DFT results

formula, symmetry, method, result
Ir2TaAl, P4/mmm, r²SCAN, states at Fermi level with spin-orbit coupling 0.39 per eV per atom; cohesive energy with spin-orbit coupling 6.86 eV/atom
Hf2TiRh, P4/mmm, r²SCAN, states at Fermi level with spin-orbit coupling 0.48 per eV per atom; cohesive energy with spin-orbit coupling 5.95 eV/atom
ordered CdSnSb1.5As0.5, C2, r2SCAN+rVV10, states at Fermi level with spin-orbit coupling 0.002 per eV per atom
NiTeSe4, C2/m, r2SCAN+rVV10, states at Fermi level with spin-orbit coupling 0.46 per eV per atom
Y8ZnGe3Te4, R-3m, r2SCAN+rVV10, states at Fermi level with spin-orbit coupling 0.35 per eV per atom
Hf2NbAu, P4/mmm, r²SCAN, states at Fermi level with spin-orbit coupling 0.88 per eV per atom
Sc3Te2Se2, C2/m, r2SCAN+rVV10, states at Fermi level with spin-orbit coupling 0.41 per eV per atom
Pa8TiS17, C2/m, r²SCAN, states at Fermi level with spin-orbit coupling 0.65 per eV per atom